Calculated properties

| Crystal | Space group | Case | Method | Result | experiment |
|---|---|---|---|---|---|
| cubic Rb2S | - | under biaxial strain of +0.8% in the (001) plane | GGA-PBE | calculated band gap E_g 2.09 eV | - |
| cubic Sr2MnTcO6 | Fm-3m | - | r²SCAN | calculated band gap E_g 0.00 eV | - |
| monoclinic Cs2Fe2Cl3I3 | Cm | - | LAK | maximum site-projected spin moment 3.579 μB | - |
| wurtzite ZnO | P6_3mc | - | optB88-vdW | calculated smallest direct gap 1.001 eV | band gap = 3.4 eV (0 K) |
| orthorhombic Zr3Se4 | Cmmm | wavelength: 633, thickness: 10 | GGA-PBEsol | plasma energy (minimum over polarisation directions) 3.86 eV; reflectivity at 633 nm 45 %; −ε_1/ε_2 at 633 nm 0.36; lightness L* 65; a* value 6; CIE b* 7 | - |
| trigonal InAlPAs | P3m1 | under biaxial strain of -0.75% in the (0001) plane | GFN1-xTB (tight binding) | V/N 23.5 Å³ per atom | - |
| CoBeSi | I4mm | - | r²SCAN | magnetic moment per atom 0.00 μB/atom | - |
| C15 ZrMo2 | - | - | r²SCAN | e-ph coupling constant 0.293; electron mean free path at 300 K 9.793 nm | - |